At the DFT (r2SCAN) level, WMo2Re [Fm-3m] shows a unit cell volume of 247.8 Å³ and a number of formula units Z of 4.

According to DFT-PBEsol, Sr2ZrTiO6 [Fm-3m] has a unit cell volume of 516.6 Å³ and a number of formula units Z of 4.

According to PET-MAD-S 1.6+D3(BJ) (machine-learned potential), ordered In0.4Ga0.2Al0.4Sb [Imm2] has a unit cell volume (20 atoms) of 619.6 Å³ and a volume per atom of 30.98 Å³.

At the SevenNet-l3i5 (machine-learned potential) level, KLaSn2O6 [I-42m] shows a unit cell volume (20 atoms) of 274.6 Å³ and a volume per atom of 13.73 Å³.

At the MACE-MPA-0 (machine-learned potential) level, W [Fd-3m] shows a unit cell volume (24 atoms) of 400.9 Å³.

According to hybrid DFT (HSE06), Ag3CoCu6Al2 [Cm] has a unit cell volume (24 atoms) of 334.3 Å³ and a volume per atom of 13.93 Å³.

According to hybrid DFT (HSE06), rutile HfO2 has a unit cell volume (Z = 2) of 75.49 Å³.

According to DFT-PBE, AlGaN2 [R-3m] has a unit cell volume (hexagonal axes) of 109.1 Å³ and a number of formula units Z of 3.

According to hybrid DFT (HSE06), Mn6NiBi2 [P-62m] has a unit cell volume of 180.0 Å³ and a number of atoms in the cell of 9.

According to DFT-PBEsol, Cd2Zn2S3Te [P3m1] has a unit cell volume of 191.3 Å³, a number of atoms in the cell of 8 and a volume per atom of 23.91 Å³.

According to DFT (r2SCAN), Cs2KRbAg2P2 [Pm] has a unit cell volume (8 atoms) of 259.4 Å³.

According to DFT-PBEsol, AgSn5Sb4 [I4/mmm] has a unit cell volume of 543.5 Å³ and a number of formula units Z of 2.

At the DFT (r2SCAN) level, Cd2Zn4S2Te3Se [C2] shows a unit cell volume (Z = 2) of 571.2 Å³.

At the DFT (r2SCAN) level, CuGa2AsS2 [I-4m2] shows a unit cell volume (12 atoms) of 239.8 Å³.

According to DFT-PBE, ordered Hf0.5Ti0.5O2 [P2/c] has a unit cell volume (12 atoms) of 136.1 Å³.

At the DFT-PBEsol level, Ru3CoPt2Ni2 [Pmmm] shows a unit cell volume (Z = 1) of 101.7 Å³.